Formula & Method & Remark & Refractive index at 633 nm \\
\hline
amorphous In39Zn32Sn29 oxide & r²SCAN with HSE06's shift & a learned potential made the glass & 2.093 \\
amorphous Si0.42N0.39H0.19 (ρ = 2.081 g/cm³) & r²SCAN with HSE06's shift & a learned potential made the glass; this method failed a lab check: refractive index & 2.103 \\
amorphous Zn0.56In0.44O1.22 & r²SCAN with HSE06's shift & a learned potential made the glass & 2.165 \\
amorphous In0.74Hf0.26O1.63 & r²SCAN with HSE06's shift & a learned potential made the glass & 2.101 \\
amorphous Zn0.61In0.17Ga0.13Mg0.09O1.15 & r²SCAN with HSE06's shift & a learned potential made the glass & 2.036 \\
amorphous Ga0.9Hf0.1O1.55 & r²SCAN with HSE06's shift & a learned potential made the glass & 1.921 \\
amorphous Ga46Zn32Mg22 oxide & r²SCAN with HSE06's shift & a learned potential made the glass & 1.873 \\
amorphous Zn0.75Sn0.16Zr0.09O1.25 & r²SCAN with HSE06's shift & a learned potential made the glass & 2.075 \\